With r2SCAN+rVV10, we obtain for Na2UPuSe4 (P2/m) a formation energy relative to the convex hull of 0.0 meV per atom, an atomization energy per atom of 4.51 eV atom⁻¹, a ρ of 6.63 g/cc and a formation energy per atom including spin-orbit coupling of -1.642 eV atom⁻¹.